DFT results

formula	symmetry	case	theory	remark	result	lab value
SrMg3Ir	P4/nmm, no. 129	-	r2SCAN meta-GGA	-	Bader partial charge averaged over Sr sites 1.30 e; Bader partial charge averaged over Mg sites 1.25 e; Bader partial charge averaged over Ir sites -5.05 e	-
indium antimonate	P21/c, no. 14	excess electron self-trapped as a small polaron	r2SCAN meta-GGA	no self-trapped carrier was found	trapping energy E_trap 0.00 eV	-
Ba2Au3Zn4Sn	C222, no. 21	Cd on the Zn site (site 2 of 3), 1 in 12	r2SCAN meta-GGA	-	unit-cell edge length a 6.557 Å; unit-cell edge length b 6.577 Å; lattice parameter c 10.90 Å; ⟨dNN⟩ (dopant site, 4-fold coordination) 2.788 Å; relative change in volume per atom 1.177 %	-
tin telluride	Pnma, no. 62	+1% uniaxial strain along [010]	DFT-LDA	doubtful: the gap is so narrow that the bands may be crossed or inverted	calculated VBM–CBM gap 0.14 eV	unstrained SnTe (NaCl type, Fm-3m): band gap = 0.18 eV (300 K)